At the HSE06 + spin-orbit coupling level, the InP/InₓAl₁₋ₓAs (x = 0.5625) heterojunction, (110) orientation, at the in-plane lattice constant of InP shows a conduction-band offset (In₀.₅₆₂₅Al₀.₄₃₇₅As minus InP) of 0.156 eV, a valence-band offset (InP minus In₀.₅₆₂₅Al₀.₄₃₇₅As) of -0.241 eV, a calculated E_g(InP) of 1.384 eV and a calculated E_g(In₀.₅₆₂₅Al₀.₄₃₇₅As) of 1.299 eV.
According to HSE06 + spin-orbit coupling, the InAs/InₓAl₁₋ₓP (x = 0.8125) heterojunction, (001) orientation, at the in-plane lattice constant of InP has a conduction-band offset (In₀.₈₁₂₅Al₀.₁₈₇₅P minus InAs) of 0.722 eV, a valence-band offset (InAs minus In₀.₈₁₂₅Al₀.₁₈₇₅P) of 0.635 eV, a calculated E_g(InAs) of 0.319 eV and a calculated E_g(In₀.₈₁₂₅Al₀.₁₈₇₅P) of 1.68 eV.
According to a dielectric-dependent hybrid + spin-orbit coupling, the PbSnO₃/SrₓCa₁₋ₓZrO₃ (x = 0.5) heterojunction, (001) orientation, at the in-plane lattice constant of PbSnO₃ (remark: this method failed a lab check: barrier for electrons) has a conduction-band offset (Sr₀.₅Ca₀.₅ZrO₃ minus PbSnO₃) of 1.919 eV.
According to a dielectric-dependent hybrid + spin-orbit coupling, the β-AlₓIn₁₋ₓGaO₃ (x = 0.75)/β-(AlₓGa₁₋ₓ)₂O₃ (x = 0.25) heterojunction, (010) orientation, at the in-plane lattice constant of β-Al₀.₅Ga₁.₅O₃ has a conduction-band offset (β-Al₀.₅Ga₁.₅O₃ minus β-Al₀.₇₅In₀.₂₅GaO₃) of -0.0240 eV, a calculated E_g(β-Al₀.₇₅In₀.₂₅GaO₃) of 5.61 eV and a calculated E_g(β-Al₀.₅Ga₁.₅O₃) of 5.58 eV.
According to a dielectric-dependent hybrid + spin-orbit coupling, the YₓBi₁₋ₓScO₃ (x = 0.5)/KNbO₃ heterojunction, (001) orientation, at the in-plane lattice constant of SrTiO₃ (remark: this method failed a lab check: barrier for electrons) has a conduction-band offset (KNbO₃ minus Y₀.₅Bi₀.₅ScO₃) of -2.243 eV.
At the HSE06 + spin-orbit coupling level, the InₓAl₁₋ₓSb (x = 0.3125)/AlₓGa₁₋ₓSb (x = 0.125) heterojunction, (001) orientation, at the in-plane lattice constant of InAs shows a conduction-band offset (Al₀.₁₂₅Ga₀.₈₇₅Sb minus In₀.₃₁₂₅Al₀.₆₈₇₅Sb) of -0.314 eV, a valence-band offset (In₀.₃₁₂₅Al₀.₆₈₇₅Sb minus Al₀.₁₂₅Ga₀.₈₇₅Sb) of -0.137 eV, a calculated E_g(In₀.₃₁₂₅Al₀.₆₈₇₅Sb) of 1.184 eV and a calculated E_g(Al₀.₁₂₅Ga₀.₈₇₅Sb) of 0.733 eV.
According to HSE06 + spin-orbit coupling, In0.6875Ga0.3125As/InAs0.4375P0.5625 on InP(001) has a conduction-band offset (InAs₀.₄₃₇₅P₀.₅₆₂₅ minus In₀.₆₈₇₅Ga₀.₃₁₂₅As) of 0.207 eV, a valence-band offset (In₀.₆₈₇₅Ga₀.₃₁₂₅As minus InAs₀.₄₃₇₅P₀.₅₆₂₅) of 0.212 eV, a calculated E_g(In₀.₆₈₇₅Ga₀.₃₁₂₅As) of 0.477 eV and a calculated E_g(InAs₀.₄₃₇₅P₀.₅₆₂₅) of 0.896 eV.
According to HSE06 + spin-orbit coupling, In0.5Al0.25Ga0.25As/AlAs0.5Sb0.5 on In0.5625Ga0.4375As(001) has a conduction-band offset (AlAs₀.₅Sb₀.₅ minus In₀.₅Al₀.₂₅Ga₀.₂₅As) of 0.674 eV, a valence-band offset (In₀.₅Al₀.₂₅Ga₀.₂₅As minus AlAs₀.₅Sb₀.₅) of -0.0993 eV, a calculated E_g(In₀.₅Al₀.₂₅Ga₀.₂₅As) of 0.992 eV and a calculated E_g(AlAs₀.₅Sb₀.₅) of 1.57 eV.
According to HSE06 + spin-orbit coupling, In0.875Al0.125As0.6875P0.3125/InP on InP(001) has a conduction-band offset (InP minus In₀.₈₇₅Al₀.₁₂₅As₀.₆₈₇₅P₀.₃₁₂₅) of 0.151 eV, a valence-band offset (In₀.₈₇₅Al₀.₁₂₅As₀.₆₈₇₅P₀.₃₁₂₅ minus InP) of 0.339 eV, a calculated E_g(In₀.₈₇₅Al₀.₁₂₅As₀.₆₈₇₅P₀.₃₁₂₅) of 0.894 eV and a calculated E_g(InP) of 1.384 eV.
At the HSE06 + spin-orbit coupling level, the Al₀.₃₇₅Ga₀.₆₂₅As₀.₆₈₇₅P₀.₃₁₂₅/GaAs heterojunction, (110) orientation, at the in-plane lattice constant of GaAs shows a conduction-band offset (GaAs minus Al₀.₃₇₅Ga₀.₆₂₅As₀.₆₈₇₅P₀.₃₁₂₅) of -0.323 eV, a valence-band offset (Al₀.₃₇₅Ga₀.₆₂₅As₀.₆₈₇₅P₀.₃₁₂₅ minus GaAs) of -0.318 eV, a calculated E_g(Al₀.₃₇₅Ga₀.₆₂₅As₀.₆₈₇₅P₀.₃₁₂₅) of 1.945 eV and a calculated E_g(GaAs) of 1.304 eV.
At the HSE06 + spin-orbit coupling level, the InₓGa₁₋ₓP (x = 0.4375)/AlₓGa₁₋ₓAs (x = 0.8125) heterojunction, (001) orientation, at the in-plane lattice constant of GaAs shows a conduction-band offset (Al₀.₈₁₂₅Ga₀.₁₈₇₅As minus In₀.₄₃₇₅Ga₀.₅₆₂₅P) of 0.022 eV, a valence-band offset (In₀.₄₃₇₅Ga₀.₅₆₂₅P minus Al₀.₈₁₂₅Ga₀.₁₈₇₅As) of -0.010 eV, a calculated E_g(In₀.₄₃₇₅Ga₀.₅₆₂₅P) of 1.955 eV and a calculated E_g(Al₀.₈₁₂₅Ga₀.₁₈₇₅As) of 1.967 eV.
According to HSE06 + spin-orbit coupling, the InₓGa₁₋ₓAs (x = 0.625)/AlAs₁₋ₓSbₓ (x = 0.4375) heterojunction, (001) orientation, at the in-plane lattice constant of InP has a conduction-band offset (AlAs₀.₅₆₂₅Sb₀.₄₃₇₅ minus In₀.₆₂₅Ga₀.₃₇₅As) of 0.910 eV, a valence-band offset (In₀.₆₂₅Ga₀.₃₇₅As minus AlAs₀.₅₆₂₅Sb₀.₄₃₇₅) of 0.106 eV, a calculated E_g(In₀.₆₂₅Ga₀.₃₇₅As) of 0.536 eV and a calculated E_g(AlAs₀.₅₆₂₅Sb₀.₄₃₇₅) of 1.55 eV.
At the a dielectric-dependent hybrid + spin-orbit coupling level, the NaTaO₃/KNbO₃ heterojunction, (001) orientation, at the in-plane lattice constant of NaTaO₃ (remark: this method failed a lab check: barrier for electrons) shows a conduction-band offset (KNbO₃ minus NaTaO₃) of -1.183 eV.
According to a dielectric-dependent hybrid + spin-orbit coupling, PbZrO3/KNbO3 on Ba0.5Pb0.5SnO3(001) (remark: this method failed a lab check: barrier for electrons) has a conduction-band offset (KNbO₃ minus PbZrO₃) of -1.409 eV.
According to a dielectric-dependent hybrid + spin-orbit coupling, the Ba₀.₅Ca₀.₅Zr₀.₅Ti₀.₅O₃/PbTiO₃ heterojunction, (001) orientation, at the in-plane lattice constant of Ba₀.₅Ca₀.₅Zr₀.₅Ti₀.₅O₃ (remark: this method failed a lab check: barrier for electrons) has a conduction-band offset (PbTiO₃ minus Ba₀.₅Ca₀.₅Zr₀.₅Ti₀.₅O₃) of -0.803 eV.
At the HSE06 + spin-orbit coupling level, the GaSb/InAs₁₋ₓSbₓ (x = 0.375) heterojunction, (001) orientation, at the in-plane lattice constant of GaSb (remark: a layer has next to no gap) shows a conduction-band offset (InAs₀.₆₂₅Sb₀.₃₇₅ minus GaSb) of -0.734 eV, a valence-band offset (GaSb minus InAs₀.₆₂₅Sb₀.₃₇₅) of 0.167 eV, a calculated E_g(GaSb) of 0.589 eV and a calculated E_g(InAs₀.₆₂₅Sb₀.₃₇₅) of 0.0221 eV.